First-principles data

According to DFT-r2SCAN, Sc6SiSe5 in C2/m has a density of 4.67 g/cm³, an energy above competing phases of -7 meV/atom, a cohesive energy of 5.16 eV/atom and a states at Fermi level of 0.50 per eV per atom.
According to HSE12, YHBrI in R3m has a calculated band gap of 4.3 eV.
According to GAM, Au3PS4 in P-43m has a density of states within about 0.2 eV of the Fermi level of 0.060 states/eV per atom.
According to DFT-PBEsol, the point defect Mo_{Si} in dizirconium silicide in I4/mcm (1/8 substitution) has a substitution energy of 3.3 eV.
Experiment gives V2AlC (P63/mmc) a band gap of 0 eV (MAX phase, a metal, no gap). At the revTPSS level, V2AlC MAX phase in P63/mmc shows a calculated band gap of 0.0 eV.
According to DFT-r2SCAN, CoRu4Al5 in P4/mmm (remark: The state that began with all its spins parallel has moments of quite other sizes, and lies 15 meV per spin above this order in r2SCAN, which is far less than in the model. So its spins don't follow the model, and none of these values can be relied on) has a mean field temperature of 115 K, a magnon bandwidth of 215 meV and a fastest magnon speed of 90 km/s.
According to DFT-r2SCAN, Hf3Zr6O in Cmc21 (remark: metallic, and in good metals electrons carry most of the heat) has a Debye mean of the sound speeds of 2.92 km/s, a highest sound speed in any direction of 4.92 km/s, a lowest sound speed in any direction of 2.52 km/s, an acoustic impedance of a polycrystal of 40.9 MRayl and a least lattice thermal conductivity at 300 K by Cahill's model of 0.68 W/(m K).
According to DFT-r2SCAN, Ti3CrIr2 in Cmmm has a unscreened plasma energy of free electrons of 3.01 eV, a least unscreened plasma energy over polarisations of 2.79 eV, a lowest plasmon of 12.46 eV, a sunlight absorbed by an opaque piece of 40 %, a daylight through a 10 nm film of 11 % and a width of hyperbolic range of 0.00 eV.
According to DFT-r2SCAN, Li2BeSiSe4 in I-4 has a lowest optical phonon at the zone centre (negative if imaginary) of 83.21 cm⁻¹, a mean electronic relative permittivity of 5.002, a long-wavelength refractive index (mean over directions) of 2.236 and a birefringence (extraordinary less ordinary index) of 0.056.
At the r2SCAN+U level, KMg4Mn6O15 in Im-3m shows a states at the Fermi level per eV per atom of its element (Mn 3d) of 0.094 and a states at the Fermi level per eV per atom of its element (O 2p) of 0.036.
At the DFT-HSE06 level, Sr3Al3Ge2SbO14 in P321 shows a calculated band gap of 5.5 eV.
According to HSE06+SOC, Ge3TeSe2 in P3m1 has a undoped conductivity over relaxation time (300 K) of 9.3e-05 ×10¹⁸ per Ω m s, a undoped conductivity over relaxation time (600 K) of 0.048 ×10¹⁸ per Ω m s and a undoped conductivity over relaxation time (900 K) of 0.50 ×10¹⁸ per Ω m s.
According to DFT-r2SCAN, Lu2MnO2Se2 in P-4m2 has an energy above hull of 41 meV/atom, a cohesive energy of 5.86 eV/atom and a density of 7.75 g/cm³.
At the the Boltzmann equation for a metal (on r2SCAN's electron-phonon coupling, with PBEsol's spin-orbit correction) level, TaGe in P213 shows a mean free path of electrons at 300 K in r2SCAN, with any correction for spin-orbit coupling of 8.0 nm, a phonon-limited resistivity at 300 K of 22.99 μΩ cm, a resistivity at 300 K of a square wire 8 nm wide in r2SCAN, with any correction for spin-orbit coupling of 46.6 μΩ cm, a Drude lifetime of the electrons at 300 K in r2SCAN, with any correction for spin-orbit coupling of 12.5 fs, a ratio of the highest to the lowest resistivity by direction in r2SCAN, with any correction for spin-orbit coupling of 1.00 and a phonon-limited resistivity at 300 K along the best direction in r2SCAN, with any correction for spin-orbit coupling of 22.99 μΩ cm.
At the DFT-r2SCAN level, La2MnNiGe4 in Amm2 (remark: metallic, and in good metals electrons carry most of the heat) shows a bulk over shear modulus of 2.15, a longitudinal sound speed of 4.46 km/s, a transverse sound speed of 2.39 km/s, a mean sound speed of 2.67 km/s, a Debye temperature of 291 K and a minimum lattice thermal conductivity of 0.69 W/(m K).
According to DFT-r2SCAN, Sr8RhPdAu2 in P2/m has an elastic constant (C44) of 13.2 GPa, an elastic constant (C55) of 15.5 GPa, an elastic constant (C66) of 9.0 GPa, an elastic constant (C15) of -0.4 GPa, an elastic constant (C25) of 0.3 GPa and an elastic constant (C35) of 1.6 GPa.
According to DFT-r2SCAN, TmFe2Si2 in I4/mmm has an electrons per atom (filled shells, Tm 5d) of 2.4, a band centre from the Fermi level (filled shells, Tm 5d) of -3.06 eV, an electrons per atom (filled shells, Fe 3d) of 6.8, a band centre from the Fermi level (filled shells, Fe 3d) of -2.82 eV, an electrons per atom (filled shells, Si 3p) of 3.2 and a band centre from the Fermi level (filled shells, Si 3p) of -3.63 eV.
At the DFT-r2SCAN level, Co5CuAl6 in Cmmm shows a volume of 12 Å³ per atom.
According to MACE-MPA-0 (machine-learned potential), Sr2NiAg in P63/mmc (keeping the Sr2NiCu lattice) has a shear modulus (Hill average) of 11.66 GPa, a Young's modulus (Hill average) of 31.65 GPa, an elastic constant C11 of 71.32 GPa, an elastic constant C12 of 46.53 GPa, an elastic constant C13 of 18.20 GPa and an elastic constant C33 of 46.24 GPa.
According to DFT-r2SCAN, Sc2NbN3 in Pnma has an absorption of a small sphere in water (400 to 700 nm) of 38 μm²/μm³ and an absorption of a small sphere in water (700 to 1350 nm) of 4.4 μm²/μm³.
According to r2SCAN+rVV10, ZnSnP2(110) on trigonal Si3N4(10-10) has a work of separation of 2.06 J/m², a shortest distance across of 1.68 Å and an interface dipole of 0.87 eV.
According to DFT-r2SCAN, Ni6Ga2B in Fm-3m has an electrons per atom (filled shells, B 2p) of 2.7 and a band centre from the Fermi level (filled shells, B 2p) of -5.30 eV.
According to DFT-r2SCAN, Sc3InSe in P21/m has a resistivity times mean free path along worst axis of 72.5 ×10⁻¹⁶ Ω m².
At the DFT-HSE06 level, NaRhCl4 in C2/c shows a calculated band gap of 3.3 eV.
At the DFT-r2SCAN level, Ba2Pd5Cu5 in Pmmm shows a volume of 18 Å³ per atom.
At the DFT-r2SCAN level, ordered Fe3Ga0.5Al0.5 in P4/mmm shows an energy of formation of -0.2 eV per atom.
At the mBJ level, MgB4 in Pnma (+2.4% biaxial strain in the (001) plane) shows a hole mass (harmonic mean over directions) of 0.203 m_e.
At the DFT-r2SCAN level, InTaSe2 in P-6m2 shows an electrons per atom (filled shells, In 5s) of 1.4, a band centre from the Fermi level (filled shells, In 5s) of -4.46 eV, an electrons per atom (filled shells, In 5p) of 1.5, an electrons per atom (filled shells, Ta 5d) of 4.0, a band centre from the Fermi level (filled shells, Ta 5d) of -2.81 eV and an electrons per atom (filled shells, Se 4p) of 4.4.
According to DFT-r2SCAN, ordered AgTe0.5S1.5 in Cc has a mean electron mass of 0.65 electron masses.
At the DFT-r2SCAN level, Sr2Au4ZnIn3 in P-4m2 shows a unscreened plasma energy of free electrons of 4.96 eV, a least unscreened plasma energy over polarisations of 4.30 eV, a lowest plasmon of 8.18 eV, a plasmonic quality −ε1/ε2 at 633 nm of 0.88, a sunlight absorbed by an opaque piece of 30 % and a daylight through a 10 nm film of 28 %.
According to MS-B86bl, SrFeBi2O6 in R3 (parallel magnetic moments) has a calculated band gap of 0.0 eV.
At the r2SCAN+U level, Fe(VO)2(PO4)2 in P21/c shows an energy above hull of 0.0 meV/atom and a density of 3.65 g/cm³.